Calculated properties

r2SCAN + SOC predicts that CaF10Te2 (#15) has a spin-orbit-induced spin splitting in the valence band of 0.00 meV, a valence-band spin-splitting coefficient α of 0.00 eV Å, a spin splitting of the conduction band of 0.00 meV and a conduction-band spin-splitting coefficient α of 0.00 eV Å. PBEsol gives Al2CaTe4 (#125) (biaxial ε∥ = +0.5%, (001) plane) a wavenumber of the lowest-lying optical phonon at the Brillouin zone centre (negative if imaginary) of 49.26 1/cm. r2SCAN+rVV10 gives C13H9MnNO5 (#74) a me* of 4.80 mₑ. r2SCAN+rVV10 with HSE06 band edges gives a nitrogen-on-selenium substitution (N_Se) in Ag2BaS3SeSn (#1) (under the most favorable growth conditions for the defect) an E_form (EF at midgap) of 3.02 eV. r2SCAN predicts that HfMgO6Y2 (#14) has a ratio of bulk modulus to shear modulus of 1.94, a P-wave velocity VP of 6.45 km/s, a transverse elastic wave velocity vt of 3.57 km/s, a vm of 3.97 km/s, a Debye temperature (ΘD) of 515 K and a theoretical minimum κL of 1.4 W/m-K. HSE06 predicts that MoTaW2 (#71) (at a pressure of 4 GPa) has a computed Eg of 0.00 eV. r2SCAN gives La6SnZn5 (#65) a G-modulus of 20.8 GPa, an elastic modulus (E) of 54.6 GPa, a ν of 0.31, a density of 6.45 g/cm³, a K of 48.6 GPa and a Ranganathan–Ostoja-Starzewski anisotropy index of 1.1. r2SCAN predicts that BIn2O12P3 (#176) has a linear pressure coefficient of Eg of 58.3 meV/GPa, a computed band gap volume deformation potential of -3.88 eV, a computed derivative of the smallest direct gap with respect to ln V of -3.88 eV and a K of 66.5 GPa. r2SCAN+rVV10 gives the fcc Cu(100)/cubic MnS(100) interface (remark: this method failed a lab check: work of separation) a W_sep of 1.34 J/m2. r2SCAN gives AuInMgPt (#216) a nearest-neighbour bond length d(Mg–Au) of 2.83 Å, a nearest-neighbour bond length d(Mg–Pt) of 2.83 Å and a nearest-neighbour bond length d(Pt–In) of 2.83 Å. HSE06 predicts that a random mixed crystal of GaAlSb (Ga content 24.4%) (#216) has a computed electronic band gap Eg with SOC included of 1.45 eV, a computed minimum vertical gap between the valence and conduction bands of 1.84 eV and a computed bowing parameter b of the energy gap of 0.04 eV. PBEsol+SOC predicts that Fe5Rh (C2/m) has an electronic density of states near the Fermi level (within about 0.2 eV) of 0.730 states/eV per atom, a maximum site-projected spin moment of 2.667 μ_B and a maximum absolute m_orb over all atomic sites of 0.061 μ_B. r2SCAN+rVV10 predicts that AsIn2LiSe2 (#119) has a splitting of the top two valence bands of 0.00 eV. r2SCAN gives AtLiMg2O6 (#146) an At 6p orbital occupancy per atom of 1.5, a normalized first moment of the occupied At 6p projected density of states about the VBM of -5.05 eV, an O 2p orbital occupancy per atom of 5.1 and a normalized first moment of the occupied O 2p projected density of states about the VBM of -1.66 eV. HSE06 predicts that AlNaSn5 (#36) has a computed Eg of 0.00 eV. r2SCAN predicts that LiPaCS (R-3m) has a r2SCAN gap without SOC of 0.62 eV. PBEsol predicts that CdHg2S6Zn3 (#25) has a wavenumber of the lowest-lying optical phonon at the Brillouin zone centre (negative if imaginary) of 23.56 1/cm. r2SCAN predicts that Sr2Fe4GeP3 (Amm2) has an average volume per atom of 18.3 A^3/atom. WC predicts that the (10-10) surface of TiPt2Ga (P63/mmc) (10.9 Å film) has an electron work function of 4.36 eV. r2SCAN+rVV10 shifted to the HSE06 gap gives Br6CsMgSc (#149) a direct optical absorption onset E_onset at 1 μm⁻¹ of 4.73 eV, a computed absorption threshold measured from the band-gap energy of 0.01 eV, a direct optical absorption onset E_onset at 10 μm⁻¹ of 4.81 eV, an optical absorption coefficient for vertical transitions at a wavelength of 589 nm of 0.00 per μm and an ideal PCE at 0.5 μm absorber thickness (direct transitions only) of 0.0 %. LDA predicts that Al6AuBa (#123) has an electronic density of states near the Fermi level (within about 0.2 eV) of 0.273 states/eV per atom. HSE06 predicts that the (010) face of potassium hexafluoroarsenate (KAsF6) (#12) (11.5 Å slab) has a computed Eg of 8.42 eV. r2SCAN predicts that In2Ti2O7 (C2/m) has an effective longitudinal optical phonon frequency of 75 meV. r2SCAN+rVV10 predicts that C14H10Hg2S2 (P-1) has an E_above_hull of 397 meV per atom, a cohesive energy Ec of 4.71 eV atom⁻¹, a density of 3.21 g/cm³ and a SOC-corrected formation energy of 0.244 eV atom⁻¹.